Simulation summary

HSE12s gives orthorhombic Pd5NiHf3Mg3 (Cmm2, #35) a near-Fermi-level density of states (DOS, window half-width ≈ 0.4 eV) of 0.449 states/eV per atom. DFT (r2SCAN) gives monoclinic Th2NaK3O6 (C2/c, #15) a root-mean-square displacement of K along one axis at 0 K of 0.061 Å, a root-mean-square displacement of Na along one axis at 0 K of 0.072 Å, a root-mean-square displacement of Th along one axis at 0 K of 0.029 Å and a root-mean-square displacement of O along one axis at 0 K of 0.062 Å. DFT (r2SCAN) gives trigonal PaHg2F6 (P-31m, #162) a n(Hg 5d) per atom summed over filled states of 10, an occupied Hg 5d band centre relative to E_F of -5.78 eV, a n(Pa 6d) per atom summed over filled states of 1.3, an occupied Pa 6d band centre relative to E_F of -5.05 eV, a n(Pa 5f) per atom summed over filled states of 1.4 and an occupied Pa 5f band centre relative to E_F of -4.08 eV. SCAN predicts that monoclinic Si2H7NS (Cc, #9) ((001) in-plane biaxial strain of +1.5%, no out-of-plane cell relaxation) has an electron effective mass m* of 0.59 m_e. r2SCAN+U shifted to the HSE06 gap gives tetragonal RuFeO4 (I4_1md, #109) a theoretical E_onset − E_g of 0.30 eV, a photon energy at which the direct absorption coefficient reaches 10 μm⁻¹ of 2.02 eV, a coefficient of direct absorption for 589 nm light of 12 per μm and a maximum theoretical PV efficiency for a 0.5-micrometer-thick absorber (direct absorption only) of 23.4 %. DFT (r2SCAN) gives orthorhombic Sr3BCNCl2 (Pnma, #62) (T = 600 K) a median speed of the phonons responsible for heat conduction along the hardest heat-flow direction of 1.4 km s⁻¹ and a median heat-carrier lifetime in the least thermally conductive direction of 1.5 ps. HSE06+SOC predicts that rhombohedral Ru3Ti2As2 (R3m, #160) has a S_a (undoped, 600 K) of 212 μV K⁻¹, a S_a (undoped, 900 K) of 219 μV K⁻¹, a Seebeck tensor component S_cc at 600 K without doping of -211 μV K⁻¹ and a Seebeck tensor component S_cc at 900 K without doping of -58 μV K⁻¹. DFT (r2SCAN) predicts that orthorhombic K5SbO4F2 (Amm2, #38) has an EFG tensor eigenvalue V_zz for Sb of -1.64 ×10²¹ V/m², a (V_xx − V_yy)/V_zz at the Sb site of 0.02, a Sb quadrupolar coupling constant C_Q (absolute value) of 21.5 MHz, a maximum antimony nuclear quadrupole resonance (NQR) frequency of 6.46 MHz, an EFG tensor eigenvalue V_zz for F of -1.14 ×10²¹ V/m² and a (V_xx − V_yy)/V_zz at the F site of 0.63. DFT (r2SCAN) gives Ta3W (Immm) an average partial charge on tantalum by Bader partitioning of 0.30 e and an average partial charge on tungsten by Bader partitioning of -0.91 e. DFT (r2SCAN) predicts that tetragonal CuPd6Cr (P4/mmm, #123) has a N_3d(E_F) of Cr in states/(eV·Cr atom) of 1.34, a N_4d(E_F) of Pd in states/(eV·Pd atom) of 1.28 and a N_3d(E_F) of Cu in states/(eV·Cu atom) of 0.24. DFT (r2SCAN) predicts that tetragonal Ga4BaSb2O12 (I4/m, #87) has a Ga quadrupolar coupling constant C_Q (absolute value) of 10.4 MHz, a maximum gallium nuclear quadrupole resonance (NQR) frequency of 5.29 MHz, an EFG tensor eigenvalue V_zz for Sb of 4.87 ×10²¹ V/m², a (V_xx − V_yy)/V_zz at the Sb site of 0.12, a Sb quadrupolar coupling constant C_Q (absolute value) of 64.0 MHz and a maximum antimony nuclear quadrupole resonance (NQR) frequency of 19.1 MHz. r2SCAN+rVV10 gives triclinic C20H20CdN2O8 (P-1, #2) a theoretical band gap E_g of 1.80 eV. an independent-particle absorption spectrum (r2SCAN, shifted to HSE06's gap) gives orthorhombic ZnMg2Te3 (Cmc2_1, #36) a theoretical offset of the absorption edge above E_g of 0.03 eV, a birefringence Δn at 589 nm of 0.029 and a real part of the complex refractive index at 589 nm of 2.58. hybrid DFT (HSE06) predicts that orthorhombic AlCo2Sc2 (Immm, #71) has a near-Fermi-level density of states (DOS, window half-width ≈ 0.2 eV) of 0.385 states/eV per atom. hybrid DFT (HSE06) gives monoclinic Ga3Cd3Sb3SeS2 (Cm, #8) a crystallographic density D_x of 5.246 g cm⁻³, an average distance from each atom to its closest neighbor of 2.500 Å, a lattice parameter a of 7.430 Å, a cell length b of 12.87 Å, a unit-cell edge length c of 7.409 Å and a β (conventional cell) of 109.5 degrees. r2SCAN+rVV10 shifted to the HSE06 gap predicts that CaSb4Te7 (P-3m1) has a theoretical E_onset − E_g of 0.14 eV, a photon energy at which the direct absorption coefficient reaches 10 μm⁻¹ of 1.10 eV, a coefficient of direct absorption for 589 nm light of 73 per μm and a maximum theoretical PV efficiency for a 0.5-micrometer-thick absorber (direct absorption only) of 18.1 %.